DFT results

| crystal | space group | theory | conventional cell volume [Å³] | number of atoms in the cell | volume per atom [Å³] |
|---|---|---|---|---|---|
| zirconium platinum indium telluride (Zr3Pt3In2Te) | Imm2 | PBE | 399.2 | 18 | 22.18 |